DFT results

| Compound | Space group | Theory | Result |
|---|---|---|---|
| beta-PtO2 | - | r2SCAN | O-site Vzz -17.6 ×10²¹ V/m²; O quadrupolar asymmetry parameter ηQ 0.12; absolute value of the nuclear quadrupole coupling constant of oxygen 10.9 MHz; O NQR frequency ν_NQR (highest line) 3.27 MHz |
| rhombohedral YSc2MgCu4 | R-3m | r2SCAN | Mg-site Vzz -0.12 ×10²¹ V/m²; Mg quadrupolar asymmetry parameter ηQ 0.00; absolute value of the nuclear quadrupole coupling constant of magnesium 0.560 MHz; Mg NQR frequency ν_NQR (highest line) 0.168 MHz |
| Sr2Pd4GaGe3 | P-4m2 | r2SCAN | Sr-site Vzz 1.13 ×10²¹ V/m²; Sr quadrupolar asymmetry parameter ηQ 0.33; absolute value of the nuclear quadrupole coupling constant of strontium 8.30 MHz; Sr NQR frequency ν_NQR (highest line) 1.37 MHz; Ga-site Vzz -3.50 ×10²¹ V/m²; Ga quadrupolar asymmetry parameter ηQ 0.00 |
| rhombohedral Ba8Pd3P | R-3m | r²SCAN+rVV10 | P-site Vzz 0.88 ×10²¹ V/m²; P quadrupolar asymmetry parameter ηQ 0.00 |
| tetragonal Ca2AgIn | P4/mmm | r2SCAN | Ca-site Vzz -0.62 ×10²¹ V/m²; Ca quadrupolar asymmetry parameter ηQ 0.97; absolute value of the nuclear quadrupole coupling constant of calcium 0.614 MHz; Ca NQR frequency ν_NQR (highest line) 0.118 MHz; Ag-site Vzz 2.36 ×10²¹ V/m²; Ag quadrupolar asymmetry parameter ηQ 0.00 |
| tetragonal SrAu9Zn2 | I4_1/amd | r2SCAN | Sr-site Vzz -0.81 ×10²¹ V/m²; Sr quadrupolar asymmetry parameter ηQ 0.00; absolute value of the nuclear quadrupole coupling constant of strontium 5.98 MHz; Sr NQR frequency ν_NQR (highest line) 0.997 MHz; Zn-site Vzz 2.85 ×10²¹ V/m²; Zn quadrupolar asymmetry parameter ηQ 0.39 |
| hexagonal LaPdHg | P-62m | r2SCAN | La-site Vzz -2.29 ×10²¹ V/m²; La quadrupolar asymmetry parameter ηQ 0.90; absolute value of the nuclear quadrupole coupling constant of lanthanum 11.4 MHz; La NQR frequency ν_NQR (highest line) 2.23 MHz |
| Ba2Ca2Bi2S | I4/mmm | r²SCAN+rVV10 | Ba-site Vzz -6.82 ×10²¹ V/m²; Ba quadrupolar asymmetry parameter ηQ 0.00; absolute value of the nuclear quadrupole coupling constant of barium 38.9 MHz; Ba NQR frequency ν_NQR (highest line) 19.4 MHz; Ca-site Vzz -4.96 ×10²¹ V/m²; Ca quadrupolar asymmetry parameter ηQ 0.11 |
| tetragonal HfTiSn | P4/nmm | r2SCAN | Hf-site Vzz -12.9 ×10²¹ V/m²; Hf quadrupolar asymmetry parameter ηQ 0.10; absolute value of the nuclear quadrupole coupling constant of hafnium 1052 MHz; Hf NQR frequency ν_NQR (highest line) 225 MHz; Ti-site Vzz -0.43 ×10²¹ V/m²; Ti quadrupolar asymmetry parameter ηQ 0.54 |
| hexagonal Fr3OAt | P6_3/mmc | r²SCAN+rVV10 | Fr-site Vzz 17.5 ×10²¹ V/m²; Fr quadrupolar asymmetry parameter ηQ 0.26; O-site Vzz -1.30 ×10²¹ V/m²; O quadrupolar asymmetry parameter ηQ 0.00; absolute value of the nuclear quadrupole coupling constant of oxygen 0.806 MHz; O NQR frequency ν_NQR (highest line) 0.242 MHz |
| orthorhombic Cu2NiF5 | Cmcm | r²SCAN+U | Cu-site Vzz -9.84 ×10²¹ V/m²; Cu quadrupolar asymmetry parameter ηQ 0.58; absolute value of the nuclear quadrupole coupling constant of copper 52.3 MHz; Cu NQR frequency ν_NQR (highest line) 27.6 MHz; Ni-site Vzz 4.52 ×10²¹ V/m²; Ni quadrupolar asymmetry parameter ηQ 0.27 |
| cubic LiAg2AlF6 | Fm-3m | r2SCAN | Li-site Vzz 0.00 ×10²¹ V/m²; Ag-site Vzz 0.00 ×10²¹ V/m²; Al-site Vzz 0.00 ×10²¹ V/m²; F-site Vzz 4.99 ×10²¹ V/m²; F quadrupolar asymmetry parameter ηQ 0.00 |
| monoclinic ZnVO(SeO3)2 | P2_1/c | r²SCAN+U | Zn-site Vzz 2.21 ×10²¹ V/m²; Zn quadrupolar asymmetry parameter ηQ 0.61; absolute value of the nuclear quadrupole coupling constant of zinc 6.52 MHz; Zn NQR frequency ν_NQR (highest line) 1.84 MHz; V-site Vzz 5.50 ×10²¹ V/m²; V quadrupolar asymmetry parameter ηQ 0.46 |
| monoclinic Na2Cu(AsO4)(CO3) | P2_1/m | r2SCAN | Na-site Vzz 1.14 ×10²¹ V/m²; Na quadrupolar asymmetry parameter ηQ 0.82; absolute value of the nuclear quadrupole coupling constant of sodium 2.86 MHz; Na NQR frequency ν_NQR (highest line) 1.58 MHz; Cu-site Vzz 3.30 ×10²¹ V/m²; Cu quadrupolar asymmetry parameter ηQ 0.60 |
| CsZn4SbO7 | P63mc | r2SCAN | Cs-site Vzz -0.107 ×10²¹ V/m²; Cs quadrupolar asymmetry parameter ηQ 0.00; absolute value of the nuclear quadrupole coupling constant of cesium 0.0089 MHz; Cs NQR frequency ν_NQR (highest line) 0.0019 MHz; Sb-site Vzz 0.58 ×10²¹ V/m²; Sb quadrupolar asymmetry parameter ηQ 0.00 |
| tetragonal TiMnCo2Rh2Al2 | P-4m2 | r2SCAN | Rh-site Vzz -3.92 ×10²¹ V/m²; Rh quadrupolar asymmetry parameter ηQ 0.67 |
| tetragonal YPd6Zn | P4/mmm | r2SCAN | Y-site Vzz -0.57 ×10²¹ V/m²; Y quadrupolar asymmetry parameter ηQ 0.00; Zn-site Vzz -0.50 ×10²¹ V/m²; Zn quadrupolar asymmetry parameter ηQ 0.00; absolute value of the nuclear quadrupole coupling constant of zinc 1.49 MHz; Zn NQR frequency ν_NQR (highest line) 0.447 MHz |
| orthorhombic ScCoSi3 | Cmmm | r2SCAN | Sc-site Vzz 1.83 ×10²¹ V/m²; Sc quadrupolar asymmetry parameter ηQ 0.25; absolute value of the nuclear quadrupole coupling constant of scandium 9.71 MHz; Sc NQR frequency ν_NQR (highest line) 2.07 MHz; Co-site Vzz -3.57 ×10²¹ V/m²; Co quadrupolar asymmetry parameter ηQ 0.07 |
| hexagonal Zr3IrAu2Al3 | P-62m | r2SCAN | Zr-site Vzz -4.63 ×10²¹ V/m²; Zr quadrupolar asymmetry parameter ηQ 0.54; absolute value of the nuclear quadrupole coupling constant of zirconium 19.7 MHz; Zr NQR frequency ν_NQR (highest line) 5.63 MHz; Al-site Vzz -1.33 ×10²¹ V/m²; Al quadrupolar asymmetry parameter ηQ 0.18 |
| monoclinic RbTlTe5 | Cm | r²SCAN+rVV10 | Rb-site Vzz -1.84 ×10²¹ V/m²; Rb quadrupolar asymmetry parameter ηQ 0.24; absolute value of the nuclear quadrupole coupling constant of rubidium 5.93 MHz; Rb NQR frequency ν_NQR (highest line) 2.99 MHz; Tl-site Vzz -7.40 ×10²¹ V/m²; Tl quadrupolar asymmetry parameter ηQ 0.96 |
| triclinic Ca4TaN4 | P-1 | r2SCAN | Ta-site Vzz -22.5 ×10²¹ V/m²; Ta quadrupolar asymmetry parameter ηQ 0.11; absolute value of the nuclear quadrupole coupling constant of tantalum 1724 MHz; Ta NQR frequency ν_NQR (highest line) 369 MHz |
| 12H-Na2Ba6Ru2V2O17 | - | r2SCAN | Na-site Vzz -0.62 ×10²¹ V/m²; Na quadrupolar asymmetry parameter ηQ 0.01; absolute value of the nuclear quadrupole coupling constant of sodium 1.55 MHz; Na NQR frequency ν_NQR (highest line) 0.774 MHz; Ru-site Vzz -1.39 ×10²¹ V/m²; Ru quadrupolar asymmetry parameter ηQ 0.04 |
| orthorhombic La2MgZnTe5 | Cmc2_1 | r²SCAN+rVV10 | Mg-site Vzz 0.24 ×10²¹ V/m²; Mg quadrupolar asymmetry parameter ηQ 0.86; absolute value of the nuclear quadrupole coupling constant of magnesium 1.15 MHz; Mg NQR frequency ν_NQR (highest line) 0.312 MHz; Zn-site Vzz 3.72 ×10²¹ V/m²; Zn quadrupolar asymmetry parameter ηQ 0.08 |
| Ca2MgIr3Si4 | P-4m2 | r2SCAN | Ca-site Vzz 1.57 ×10²¹ V/m²; Ca quadrupolar asymmetry parameter ηQ 0.33; absolute value of the nuclear quadrupole coupling constant of calcium 1.55 MHz; Ca NQR frequency ν_NQR (highest line) 0.328 MHz; Mg-site Vzz 1.11 ×10²¹ V/m²; Mg quadrupolar asymmetry parameter ηQ 0.00 |
| Ca5Al2N4 | Cmce | r2SCAN | Al-site Vzz 4.63 ×10²¹ V/m²; Al quadrupolar asymmetry parameter ηQ 0.65; absolute value of the nuclear quadrupole coupling constant of aluminum 16.4 MHz; Al NQR frequency ν_NQR (highest line) 4.60 MHz |
| Rh2ZrSn | Pmmn | r2SCAN | Rh-site Vzz 3.41 ×10²¹ V/m²; Rh quadrupolar asymmetry parameter ηQ 0.64; Zr-site Vzz 0.12 ×10²¹ V/m²; Zr quadrupolar asymmetry parameter ηQ 0.33; absolute value of the nuclear quadrupole coupling constant of zirconium 0.497 MHz; Zr NQR frequency ν_NQR (highest line) 0.146 MHz |
| tetragonal HgInF | P4/nmm | r2SCAN | In-site Vzz -5.87 ×10²¹ V/m²; In quadrupolar asymmetry parameter ηQ 0.00; absolute value of the nuclear quadrupole coupling constant of indium 110 MHz; In NQR frequency ν_NQR (highest line) 18.3 MHz; F-site Vzz 0.80 ×10²¹ V/m²; F quadrupolar asymmetry parameter ηQ 0.00 |
| monoclinic LiBa2NpO6 | C2/m | r2SCAN | Li-site Vzz 0.005 ×10²¹ V/m²; Li quadrupolar asymmetry parameter ηQ 0.08; absolute value of the nuclear quadrupole coupling constant of lithium 0.0050 MHz; Li NQR frequency ν_NQR (highest line) 0.0025 MHz; Ba-site Vzz -0.96 ×10²¹ V/m²; Ba quadrupolar asymmetry parameter ηQ 0.73 |
| La2Ni4Ga3Al | P-4m2 | r2SCAN | La-site Vzz 2.31 ×10²¹ V/m²; La quadrupolar asymmetry parameter ηQ 0.18; absolute value of the nuclear quadrupole coupling constant of lanthanum 11.5 MHz; La NQR frequency ν_NQR (highest line) 2.46 MHz; Al-site Vzz -0.67 ×10²¹ V/m²; Al quadrupolar asymmetry parameter ηQ 0.00 |
| TlBa2LaCu2O7 | Pmm2 | r²SCAN+U | Tl-site Vzz -40.6 ×10²¹ V/m²; Tl quadrupolar asymmetry parameter ηQ 0.82; Ba-site Vzz -6.50 ×10²¹ V/m²; Ba quadrupolar asymmetry parameter ηQ 0.15; absolute value of the nuclear quadrupole coupling constant of barium 37.1 MHz; Ba NQR frequency ν_NQR (highest line) 18.6 MHz |
| monoclinic Ba2Fe2P2N | C2/m | r2SCAN | P-site Vzz -0.74 ×10²¹ V/m²; P quadrupolar asymmetry parameter ηQ 0.58; N-site Vzz -1.18 ×10²¹ V/m²; N quadrupolar asymmetry parameter ηQ 0.23; absolute value of the nuclear quadrupole coupling constant of nitrogen 0.584 MHz; N NQR frequency ν_NQR (highest line) 0.472 MHz |
| monoclinic Rb5SbO5 | C2 | r2SCAN | Sb-site Vzz 5.65 ×10²¹ V/m²; Sb quadrupolar asymmetry parameter ηQ 0.54; absolute value of the nuclear quadrupole coupling constant of antimony 74.2 MHz; Sb NQR frequency ν_NQR (highest line) 21.2 MHz |